## CeIr2 (Fd-3m)
AM05 results
m_spin(Ce): 0.00 Bohr magnetons